First-principles data

Within DFT (r2SCAN), SnBiSbO$_{6}$ (P312) is found to have a magnetic moment per formula unit of 0.00 μB.